[rVV10] lithium hafnium chloride in R3̄, rhombohedral, two-dimensional crystal, thickness of 3 layers: cleavage energy Ecl = 0.2 J/m²
[r²SCAN+D3(BJ)] SbAsTe3 in Pnma, sheet, 3 layers: cleavage energy Ecl = 0.4 J/m²
[r²SCAN+D3(BJ)] ordered WS₁.₅Te₀.₅ in Cm, monoclinic, two-dimensional crystal, layer number N = 1: cleavage energy Ecl = 0.5 J/m²
[r²SCAN+D3(BJ)] ZrP2O6F2 in P-3m1, sheet, 2 layers: cleavage energy Ecl = 0.3 J/m²
[SevenNet-0+D3(BJ) (machine-learned potential)] kermesite (antimony oxysulfide), two-dimensional crystal, thickness of 2 layers (remark: doubtful): cleavage energy Ecl = 0.5 J/m²
[PET-OMat-S+D3(BJ) (machine-learned potential)] CdI2-type silicon disulfide, two-dimensional crystal, thickness of 3 layers: cleavage energy Ecl = 0.3 J/m²
[rVV10] CoTeMoO₆ in P2₁2₁2, orthorhombic, two-dimensional crystal, thickness of 2 layers (remark: not the ground state): cleavage energy Ecl = 0.6 J/m²
[rev-vdW-DF2] PbB₂O₃F₂ in P31m, trigonal, two-dimensional crystal, layer number N = 1: cleavage energy Ecl = 1.6 J/m²
[PET-OMat-S+D3(BJ) (machine-learned potential)] ordered W₀.₅Mo₀.₅S₂ in Cm, monoclinic, two-dimensional crystal, thickness of 2 layers: cleavage energy Ecl = 0.5 J/m²